First-principles data

At the BEEF-vdW level, germanium difluoride (space group No. 19) (remark: doubtful: it relaxed to a cell whose proportions differ from the given one's by over 8%) shows a volume of the unit cell (Z = 4) of 225.8 Å³.
At the r2SCAN level, CaAg6Sn2 (space group No. 123) shows a volume of the unit cell (Z = 1) of 192.9 Å³.
According to SCAN+rVV10, In4SSe (space group No. 12) has a volume of the unit cell of 312.9 Å³ and a number of formula units Z of 2.
At the r2SCAN level, SrGaTeO5 (space group No. 15) shows a volume of the unit cell of 452.2 Å³ and a number of formula units Z of 4.
According to r2SCAN, Sr2LuNbO6 double perovskite has a volume of the unit cell (20 atoms) of 275.4 Å³.
At the r2SCAN level, Mg3ReN4 (space group No. 121) shows a volume of the unit cell of 208.0 Å³ and a number of formula units Z of 2.
At the PBEsol level, ZrNi2Cd5 (space group No. 139) shows a volume of the unit cell (Z = 2) of 278.5 Å³.
At the r2SCAN level, CaY2O4 (space group No. 36) shows a volume of the unit cell (28 atoms) of 387.5 Å³.
At the r2SCAN level, Ca9Pd (space group No. 62) shows a volume of the unit cell (40 atoms) of 1556 Å³.
According to r2SCAN, Ba2HCl2F (space group No. 129) has a volume of the unit cell of 280.6 Å³ and a number of formula units Z of 2.
At the PBE level, LaAgSeTe (space group No. 14) shows a volume of the unit cell of 434.4 Å³ and a number of formula units Z of 4.
At the PBEsol level, WIrRh (space group P21/m) shows a volume of the unit cell (Z = 2) of 85.71 Å³.
At the r²SCAN+rVV10 level, Ba2HoInSe5 (space group No. 36) shows a volume of the unit cell (Z = 4) of 1068 Å³.
At the PBEsol level, GeSi3 (space group No. 31) shows a volume of the unit cell (8 atoms) of 165.1 Å³.
According to r2SCAN, Na2PdTe (space group No. 63) has a volume of the unit cell of 389.4 Å³ and a number of formula units Z of 4.
At the r2SCAN level, TaFe2Ru9Ga6 (space group P-31m) shows a volume of the unit cell (Z = 1) of 244.6 Å³ and a volume per atom of 13.59 Å³.